DFT results

Si2As3PO14 [P1, triclinic]
functional: MACE-MPA-0 (machine-learned potential)
unit cell volume (Z = 1): 218.0 Å³

YIn2As3 [I4/mmm, tetragonal]
functional: SevenNet-l3i5 (machine-learned potential)
unit cell volume (Z = 2): 292.6 Å³
volume per atom: 24.39 Å³

IrTa7Nb7ReO40 [Cm, monoclinic]
functional: r2SCANh
cell volume V (Z = 2): 1986 Å³

Be(OH)F [Pna21, orthorhombic]
functional: r2SCAN+rVV10
unit cell volume (16 atoms): 126.7 Å³

LuSbS3 [Pnma, orthorhombic]
functional: r2SCAN+rVV10
unit cell volume (20 atoms): 486.6 Å³
volume per atom: 24.33 Å³

CaSnO2 [P4mm, tetragonal]
functional: PBEsol+D3(BJ)
remark: doubtful: it relaxed to a cell whose proportions differ from the given one's by over 8%
unit cell volume (Z = 1): 62.91 Å³
volume per atom: 15.73 Å³

Ti4NbMoNi2 [P4/mmm, tetragonal]
functional: SevenNet-l3i5 (machine-learned potential)
unit cell volume: 121.8 Å³
number of formula units Z: 1
volume per atom: 15.23 Å³

TaPd [R-3m, rhombohedral]
functional: LDA+SOC
cell volume (hexagonal axes, Z = 3): 93.61 Å³

PdAuGa2 [P4/mmm, tetragonal]
functional: HSE06
unit-cell volume (Z = 1): 62.91 Å³

Al2Si2S3O3 [P1, triclinic]
functional: r2SCAN
unit cell volume: 143.9 Å³
number of atoms in the cell: 10
volume per atom: 14.39 Å³

zinc-blende cadmium(II) selenide
functional: BLYP
unit cell volume (Z = 4): 245.7 Å³
volume per atom: 30.71 Å³

Ba2ZnV2O8 [P21/c]
functional: optB88-vdW
cell volume: 794.0 Å³
number of atoms in the cell: 52

SiGe5P8 [Cc]
functional: r2SCAN
volume of the unit cell: 1224 Å³
number of atoms in the cell: 56
volume per atom: 21.85 Å³

LiBGeO4 [I-4, tetragonal]
functional: PET-MAD-S 1.6 (machine-learned potential)
cell volume: 139.7 Å³
number of formula units Z: 2

MgSc2Ga2O7 [P63mc, hexagonal]
functional: r2SCAN
volume of the unit cell (Z = 2): 267.1 Å³

In2Ga2Sb3As [R3m, rhombohedral]
functional: rev-vdW-DF2
volume of the unit cell (hexagonal axes): 758.2 Å³
number of formula units Z: 3